Computed values

Crystal; Space group; Functional; Result
MoO₆Rb₂Se; No. 62; DFT (r2SCAN); unit cell volume (40 atoms) 698.8 Å³
O₄TaTi; No. 65; WC; "unit cell volume (Z = 2) 133.0 Å³; volume per atom 11.08 Å³"
FePd₆Sc; No. 225; DFT (r2SCAN); "unit-cell volume 481.3 Å³; number of atoms in the cell 32"
LiNb3O8; P21/c; DFT (r2SCAN); cell volume V (48 atoms) 551.0 Å³
La3S4; I-43d; DFT (r2SCAN); "cell volume V (Z = 4) 671.4 Å³; volume per atom 23.98 Å³"
Al₃Zn₅; No. 65; DFT (r2SCAN); "unit-cell volume 241.6 Å³; number of atoms in the cell 16"
AuBiNa₂; No. 63; DFT (r2SCAN); "unit-cell volume 427.1 Å³; number of atoms in the cell 16"
BC₃Ni₈; No. 89; DFT-PBEsol; unit cell volume (Z = 1) 101.0 Å³